Computed values

Ag$_{3}$Cu$_{8}$AuO$_{6}$ in C2/m by r2SCAN's bands fitted to HSE06's (with spin-orbit coupling) -> bandgap of the input band structure (HSE06 with SOC) 1.78 eV